When GaPt4Si3 (space group Pm) is calculated with r²SCAN, the reflectivity (450 nm) is 48 %, the reflectivity (550 nm) is 44 %, the reflectivity (633 nm) is 44 % and the reflectivity (650 nm) is 44 %.

We ran r²SCAN on β1-AlCu3 (space group Fm-3m) and found that its ħω_ph at 50% of cumulative ρ(77 K) is 9.7 meV.

We ran r²SCAN on CuPt14Pd (space group Amm2) and found that its E_f is 0.0 eV/atom.

When MnCrY2C4 (space group Pmn2_1) is calculated with r²SCAN, the crystallographic density Dx is 5.77 g/cm^3, the energy relative to competing phases is 190 meV per atom, the cohesive energy is 5.83 eV/atom and the D(EF) is 0.34 per eV per atom.

We ran r²SCAN on Ce6Os2Pb (space group C2/m) and found that its zz component of the Pb electric-field-gradient tensor in its principal axis system is -11.6 ×10²¹ V/m².

When In3Co (space group P4_2/mnm) is calculated with r²SCAN, the rms thermal displacement of Co atoms parallel to c at 298 K is 0.083 Å, the u_rms of Co perpendicular to c at 298 K is 0.076 Å, the rms thermal displacement of In atoms parallel to c at 298 K is 0.114 Å and the u_rms of In perpendicular to c at 298 K is 0.106 Å.

When a neutral Se-on-S antisite in TaPtSSe3 (space group P3m1) (24-atom cell, from the pure elements) is calculated with rVV10, the energy of formation is 0.5 eV.

When neutral Vac_O in Cu3NiO9P2 (space group P2_1/c) (Wyckoff 4e, x = 0.32, y = 0.06, z = 0.42, oxygen-rich growth conditions) is calculated with r²SCAN+U, the energy of formation is 3.1 eV.

We ran r²SCAN on Ga3AgBa2 (space group Fmmm) and found that its reflectivity (450 nm) is 37 %, its reflectivity (550 nm) is 44 %, its reflectivity (633 nm) is 56 % and its reflectivity (650 nm) is 57 %.

When ZrGe (space group Fm-3m) is calculated with r²SCAN, the distance between the nearest zirconium and germanium atoms is 2.74 Å.

When LaPdSn (space group P-62m) is calculated with r²SCAN, the bulk modulus is 88 GPa.

When the Sc_Al-Ti_Al associate in wurtzite AlN is calculated with HSE06, the association energy for (Sc_Al-Ti_Al)^• from Sc_Al^× + Ti_Al^• (positive means attraction) is 0.07 eV, the association energy for (Sc_Al-Ti_Al)^× from Sc_Al^× + Ti_Al^× (positive means attraction) is 0.09 eV and the association energy for (Sc_Al-Ti_Al)′ from Sc_Al^× + Ti_Al′ (positive means attraction) is 0.25 eV.

When Pt2LuSi2 (space group I4/mmm) is calculated with r²SCAN, the avg. Bader charge (Lu) is 1.79 e, the avg. Bader charge (Pt) is -1.42 e and the avg. Bader charge (Si) is 0.52 e.

In the lab, SnSe (Pnma) shows a refractive index of 3.595 (extrapolated to infinite wavelength). When α-SnSe (space group Pnma) (r2SCAN-D4 optimized structure) is calculated with r²SCAN (remark: of the electrons alone, at long wavelengths), the optical refractive index is 3.69 and the Δn is 0.194.

We ran GW (G₀W₀@HSE06) on Rb3SeS2 (space group Immm) (start: HSE06) and found that its calculated energy gap is 4.0 eV.

We ran r²SCAN on ZrVCo4 (space group F-43m) and found that its CIELAB lightness L* is 81, its a* value is 2, its color parameter b* is -1 and its CIELAB chroma C* is 3.

When holes in wolframite-type TaScO4 (space group P2/c) is calculated with HSE06 + SOC, the Seebeck coefficient (1e+18 cm⁻³ doping, 600 K) is 837 μV/K, the Seebeck coefficient (1e+19 cm⁻³ doping, 600 K) is 639 μV/K, the Seebeck coefficient (1e+20 cm⁻³ doping, 600 K) is 441 μV/K and the Seebeck coefficient (1e+21 cm⁻³ doping, 600 K) is 250 μV/K.

When Au4Cu15Pt (space group P4/mmm) is calculated with r²SCAN, the Pt 5d PDOS per atom integrated over occupied states is 9.3, the mean energy of the filled platinum 5d states measured from the Fermi level is -3.36 eV, the Cu 3d PDOS per atom integrated over occupied states is 9.8, the mean energy of the filled copper 3d states measured from the Fermi level is -2.73 eV, the Au 5d PDOS per atom integrated over occupied states is 9.7 and the mean energy of the filled gold 5d states measured from the Fermi level is -5.29 eV.

We ran r²SCAN+rVV10 on FeS (space group Cmme) (T/K = 300) and found that its median group velocity of heat-carrying phonons along the direction of lowest thermal conductivity is 1.3 km s⁻¹ and its median heat-carrier lifetime in the least thermally conductive direction is 52 ps.

We ran r²SCAN+rVV10 with HSE06 band edges on monolayer arsenene on Pt(100) (remark: this method failed a lab check: a barrier's change between two contacts, against spectra) and found that its Schottky barrier to the conduction band is 0.904 eV and its Schottky barrier to the valence band is 1.201 eV.

We ran r²SCAN on PdSe (space group P4_2/m) (T/K = 300) and found that its frequency at 50% cumulative lattice thermal conductivity for 100 nm grains is 52 cm⁻¹ and its frequency at 90% cumulative lattice thermal conductivity for 100 nm grains is 129 cm⁻¹.

When ZnLaGeO (space group P4/nmm) is calculated with r²SCAN, the distance between the nearest lanthanum and oxygen atoms is 2.38 Å and the distance between the nearest zinc and germanium atoms is 2.54 Å.

When SnZnEu (space group Pnma) is calculated with r²SCAN, the avg. Bader charge (Eu) is 1.23 e, the avg. Bader charge (Zn) is -0.21 e and the avg. Bader charge (Sn) is -1.02 e.

We ran HSE06 on EuLaZn3In (space group P3m1) and found that its lowest ω_opt(Γ) (< 0 if imaginary) is 56.95 cm⁻¹.

When Ni7GeP2 (space group I4/mmm) is calculated with r²SCAN, the CIELAB lightness L* is 80, the a* value is 0.00, the color parameter b* is 5 and the CIELAB chroma C* is 5.

When Al7NP6 (space group I-4m2) is calculated with r²SCAN, the E_f is -0.8 eV/atom.

We ran r²SCAN+rVV10 on PuCeRb2Se4 (space group P2/m) and found that its V/N is 32 Å³ per atom.

When BaTi2F10 (space group C2/c) is calculated with r²SCAN, the magnitude of e²qQ/h at the Ti site is 21.6 MHz and the highest NQR transition frequency for Ti is 4.26 MHz.

We ran r²SCAN on Ir4Nb3Ta (space group Pmma) and found that its V/N is 16 Å³ per atom.

When a (111) slab of IrTi (space group Cmcm) is calculated with r²SCAN, the surface formation energy is 2.3 J m-2.

We ran ensemble Monte Carlo (on r²SCAN's valleys corrected by HSE06) on ZnK2Te2 (space group Ibam) and found that its maximum electron drift velocity is 0.44 10⁷ cm/s, its field strength at which the electron drift velocity rises to 90% of its maximum is 200 kV/cm, its Monte Carlo electron mobility along the field is 27 cm2/V·s, its average electron energy at 100 kV/cm is 0.053 eV, its electron ⟨v⟩ over the first 50 nm travelled at F = 100 kV/cm is 0.24 10⁷ cm/s and its electron drift velocity at 100 kV/cm is 0.25 10⁷ cm/s.

We ran revPBE on half-Heusler BiPdLa and found that its C33 is 114 GPa, its C44 is 26.9 GPa and its C66 is 26.9 GPa.